Simulation summary

Calculations on M2-phase vanadium(IV) oxide with r²SCAN+U (remark: has imaginary modes) yield a lowest phonon frequency ω_min (imaginary shown as negative) of -87 cm-1 and a highest lattice vibrational frequency of 828 cm-1. With r²SCAN+rVV10, we obtain for Cs5I4F [I4] an E_hull of 83 meV per atom, a cohesive energy of 3.00 eV atom⁻¹, a ρ_calc of 3.99 g/cm^3 and an E_form (SOC) of -1.933 eV atom⁻¹. With r²SCAN, we obtain for orthorhombic digold trioxide [Fdd2] (remark: signs depend on the cell's orientation) a bare electronic contribution to r33 of -1.60 pm/V, a bare electronic contribution to r23 of 0.49 pm/V, a bare electronic contribution to r42 of 0.75 pm/V, a bare electronic contribution to r51 of -0.04 pm/V and a bare electronic contribution to r13 of -0.02 pm/V. Calculations on monoclinic NaTl2PuF6 [C2/m] with r²SCAN shifted to the HSE06 gap yield a static index of refraction (electronic only) of 1.70, an electronic dielectric constant of 2.89, a refractive index n (λ = 589 nm) of 1.73, an optical anisotropy Δn in the long-wavelength limit of 0.019, a Δn(589 nm) of 0.022 and a direct absorption onset at α = 1 μm⁻¹ of 3.52 eV. With r²SCAN with HSE06 band edges, we obtain for the InAs(110)–Ga interface (remark: this method failed a lab check: a barrier's change between two contacts on one III–V crystal; this method failed a lab check: a barrier's change between two nitrides or other such compounds on Si or Ge) a barrier height ΦBn of -0.280 eV and a barrier height ΦBp of 0.529 eV. With HSE06, we obtain for hexagonal Ba6Y2Ti4O17 [P63/mmc] a computed energy gap of 4.35 eV. Calculations on monoclinic Ag2HgSnSeS3 [Cm] with r²SCAN + spin-orbit coupling (remark: The undoped crystal's own electrons and holes change the coefficient by 10 μV/K or more up to 10¹⁸ per cm³ at 300 K, up to 10¹⁹ at 600 K and up to 10²⁰ at 900 K, and the second set's often at heavier doping and lower temperature too. Those values, of which some even have their sign reversed, hang on the gap, and on giving electrons and holes the same relaxation time. r2SCAN usually makes a gap too narrow. HSE06 gives these bands a gap of 0.83 eV) yield a σ/τ (undoped, 300 K) of 0.022 ×10¹⁸ per Ω m s, a σ/τ (undoped, 600 K) of 0.46 ×10¹⁸ per Ω m s and a σ/τ (undoped, 900 K) of 1.5 ×10¹⁸ per Ω m s. Calculations on beta-ruthenium tetraphosphide with r²SCAN + spin-orbit coupling (remark: The undoped crystal's own electrons and holes change the coefficient by 10 μV/K or more up to 10¹⁸ per cm³ at 900 K, and the second set's often at heavier doping and lower temperature too. Those values hang on the gap, and on giving electrons and holes the same relaxation time. r2SCAN usually makes a gap too narrow. HSE06 gives these bands a gap of 1.92 eV) yield an intrinsic Seebeck coefficient at 900 K of -85 uV/K. As measured, TiO2 (P42/mnm) has a shear modulus of 111.5 GPa (polycrystal, 298 K, density 4250 kg/m3, read from graph). As measured, TiO2 (phase not stated) has a Young's modulus of 282 GPa (ceramic, 298 K, extrapolated to zero porosity). With r²SCAN, we obtain for TiO2 [Pbcn] a shear modulus of 113 GPa and an E of 289 GPa. With r²SCAN+rVV10, we obtain for orthorhombic Ba2ScAlSe5 [Cmc21] (300 K) a cubic anharmonic force as a percentage of the harmonic force at classical thermal displacements of 19, a percent of heat-carrying phonon scattering due to four-phonon processes of 7 and a percentage of lattice thermal conductivity from wave-like tunnelling of 7. With r²SCAN, we obtain for Ta2Ni3Si [P63/mmc] a spectral reflectance R(λ) at 450 nm of 52 %, a spectral reflectance R(λ) at 550 nm of 55 %, a spectral reflectance R(λ) at 633 nm of 55 % and a spectral reflectance R(λ) at 650 nm of 56 %. Calculations on cubic Ba2ScTaSe6 [Fm-3m] with r²SCAN+rVV10 yield a B/G ratio of 2.02, a P-wave velocity VP of 4.30 km s⁻¹, a transverse sound velocity of 2.35 km s⁻¹, a Debye-averaged speed of sound of 2.62 km s⁻¹, a T_Debye of 259 K and a minimum lattice thermal conductivity κ_min of 0.55 W/(m·K). With r²SCAN+U, we obtain for tetragonal MgFeAlO4 [P4122] a F_vib including zero-point energy at 50 K of 78 meV per atom, a F_vib including zero-point energy at 100 K of 78 meV per atom, a F_vib including zero-point energy at 200 K of 73 meV per atom, a F_vib including zero-point energy at 298 K of 62 meV per atom, a F_vib including zero-point energy at 600 K of -5 meV per atom and a F_vib including zero-point energy at 1000 K of -149 meV per atom. With r²SCAN+rVV10 with HSE06 band edges, we obtain for P-4m2 AlInAs2(001) [zincblende (100)] on Fd-3m Si(100) a valence band discontinuity ΔEv (positive if higher in AlInAs2) of -0.56 eV and a conduction band discontinuity ΔEc (positive if higher in AlInAs2) of -0.27 eV. Calculations on a N-for-O substitution in wolframite-type scandium orthotantalate (4g site at (0.28, 0.39, 0.06), under growth conditions most favorable to the defect) with r²SCAN with HSE06 band edges yield an E_f(q = +3, EF = E_VBM) of -2.63 eV, an E_f(q = +2, EF = E_VBM) of -0.66 eV, an E_f(q = 0, EF = E_VBM) of 2.40 eV and an E_f(q = -1, EF = E_VBM) of 4.55 eV. Calculations on monoclinic CsAgAlF6 [C2] with SevenNet-0 (machine-learned potential) (remark: doubtful) yield a lowest q = 0 optical phonon frequency ν_opt (minus sign if imaginary) of 57.35 cm-1. With AM05, we obtain for orthorhombic MgNiO2 [Pmmm] (-4.5% uniaxial deformation along [001]) an average volume per atom of 8.8 Å3/atom. Calculations on α-ferrous sulphate [Cmcm] with r²SCAN+U yield a rate of change of the band gap with pressure of -32.7 meV/GPa, a computed band gap volume deformation potential of 2.21 eV, a computed direct band gap deformation potential ∂Eg,dir/∂ln V of 2.18 eV, a slope of ln(magnetic moment) vs. ln(volume) of 0.02 and a hydrostatic bulk modulus of 67.8 GPa. Calculations on tetragonal ZrAg2Au [I4/mmm] with PBEsol yield a ΔEf of -0.20 eV atom⁻¹. With r²SCAN, we obtain for defect chalcopyrite mercury gallium sulfide(100) a surface energy γ of 0.46 J/m^2. With r²SCAN+rVV10, we obtain for a HgI2(001)/Er2O2Se(0001) junction a W_sep of 0.259 J/m^2, a minimum interfacial distance of 3.29 Å and a potential step due to the interface dipole of -0.114 eV. With r²SCAN+rVV10, we obtain for AgGe3Te4 [Imm2] an imaginary part of the dielectric constant due to interband transitions at 3 eV of 17 and an imaginary part of the dielectric constant due to interband transitions at 5 eV of 3.7. With r²SCAN, we obtain for Li3Sc2AlS6 [C2/m] a Vzz(Sc) of 0.37 ×10²¹ V/m², an EFG asymmetry parameter η at the Sc site of 0.20, an absolute value of eQV_zz/h at the scandium nucleus of 1.96 MHz, a highest zero-field quadrupole resonance frequency of the Sc nuclei of 0.418 MHz, a Vzz(Al) of -0.31 ×10²¹ V/m² and an EFG asymmetry parameter η at the Al site of 0.42. With r²SCAN, we obtain for trigonal praseodymium oxysulphide [P-3m1] (300 K) a 50% quantile of the κL-weighted phonon frequency distribution of 65 cm-1 and a 90% quantile of the κL-weighted phonon frequency distribution of 139 cm-1. Calculations on tetragonal ScMg2Pt3 [P4/mmm] with r²SCAN yield a shear modulus of 44.9 GPa, an E of 122 GPa, a lateral contraction ratio ν of 0.35, a ρ_calc of 11.5 g/cm^3, a hydrostatic bulk modulus of 139 GPa and a universal elastic anisotropy index of 4.7. Calculations on triclinic CuNbO3(CO2) [P1] with r²SCAN+rVV10 yield a magnetic moment per atom of 0.00 Bohr magnetons per atom. With r²SCAN, we obtain for AmCl3 [P63/m] an average partial charge on americium by Bader partitioning of 2.05 e and an average partial charge on chlorine by Bader partitioning of -0.68 e. With r²SCAN, we obtain for cubic Li2MgGa(100) [P-43m] a surface energy γ of 0.86 J/m^2. With r²SCAN, we obtain for BaSr6 [P-1] a cohesive energy of 1.84 eV atom⁻¹ and a ρ_calc of 2.71 g/cm^3. Calculations on trigonal CoPt2O6 [P-31m] with r²SCAN+U yield a cobalt phonon band centre of 196 cm-1, a platinum phonon band centre of 198 cm-1 and an oxygen phonon band centre of 478 cm-1. With HSE06, we obtain for monoclinic BeCu2BrCl3 [Cm] (biaxially strained by -2.4% in the (010) plane) (remark: without LO-TO splitting) a highest optical phonon frequency at Γ of 556 cm-1. With r²SCAN+rVV10, we obtain for BaAl2Te4 [P4/nbm] (at 600 K) a median mean free path (MFP) of heat-conducting phonons of 15 nm, a median velocity of the phonons responsible for heat conduction of 1.6 km s⁻¹ and a median lifetime of heat-carrying phonons of 8.4 ps.